Simulation summary

Task: estimate the r²SCAN result for Ca₃PbSn₂O₉ [P-3m1, No. 164].
Answer: unit cell volume 206.0 Å³ and number of formula units Z 1

Task: estimate the r2SCAN+rVV10 result for barite-type anhydrous calcium sulfate.
Answer: unit cell volume (Z = 4) 276.5 Å³ and volume per atom 11.52 Å³

Q: What does rev-vdW-DF2 give for HfW₄Se₁₀ [P-3m1, No. 164]?
A: The cell volume (15 atoms) is 317.7 Å³.

Q: What does DFT-LDA give for W2RuPt [P4/mmm]?
A: The conventional cell volume (4 atoms) is 57.97 Å³.

Q: What does r²SCAN give for indium mononitride [F-43m, No. 216]?
A: The unit cell volume is 125.3 Å³ and the number of formula units Z is 4.

Task: estimate the r2SCAN+rVV10 result for chrisstanleyite (Ag₂Pd₃Se₄).
Answer: volume of the conventional unit cell (Z = 2) 343.8 Å³

Q: What does HSE give for La₂MgO₄ [Cmce, No. 64]?
A: The unit cell volume is 383.3 Å³ and the number of formula units Z is 4.

Task: estimate the r²SCAN result for ordered MgGe₀.₅Sn₀.₂₅Si₀.₂₅N₂ [C2, No. 5].
Answer: volume of the conventional unit cell (32 atoms) 382.6 Å³